KLa2AsSe2 in P-3m1, (01-12) surface by r²SCAN+rVV10 -> surface energy σ 0.56 J m-2
Tl2MnCl2Br4 in I4/mmm, (101) surface, 22.8 Å film by PBEsol -> surface energy σ 0.06 J m-2
Sm2Th2UO10 in R-3m, (0001) surface by r2SCAN -> surface energy σ 0.93 J m-2
GaAl4N5 in Immm, (001) surface, 7.2 Å film by LDA (remark: doubtful: it includes the strain energy of another functional's geometry) -> surface energy σ 3.55 J m-2
TiRhSi in Pnma, (001) surface, top layer Rh, then Si by r2SCAN -> surface energy σ 2.54 J m-2
Dy3Cu4Sn4 in Immm, (011) surface, top layer DyCu, then Sn by r2SCAN -> surface energy σ 1.03 J m-2
Li2CuSn in F-43m, (221) surface by r2SCAN -> surface energy σ 0.81 J m-2
ordered MgS0.2Te0.8 in I-4m2, (100) surface, film 9.0 angstroms in thickness by HSE06 (remark: doubtful: the cells may differ in a second way, such as a distortion that only some of them made, so their differences needn't come from the stated change) -> surface energy σ 0.35 J m-2
AuBe2 in P63/mmc, (0001) surface by r2SCAN -> surface energy σ 1.46 J m-2
Ti2AlC MAX phase, (0001) surface by PBEsol -> surface energy σ 2.12 J m-2
Ta2Mo2O11 in R-3m, (0001) surface, top layer O, then Mo by r²SCAN+rVV10 -> surface energy σ 0.26 J m-2
BaAl2GeS6 in P1, (010) surface by r2SCAN -> surface energy σ 0.46 J m-2
GdRu2Al10 in Cmcm, (021) surface by r2SCAN -> surface energy σ 1.57 J m-2
ScTe in P63/mmc, (11-20) surface, 10.2 Å film by HSE06 (remark: doubtful: it includes the strain energy of another functional's geometry) -> surface energy σ 0.68 J m-2
NaCuF3 in P21/c, (010) surface, top layer F, then F and Na by r2SCAN -> surface energy σ 0.54 J m-2
ReNi in P4/mmm, (201) surface by r2SCAN -> surface energy σ 2.83 J m-2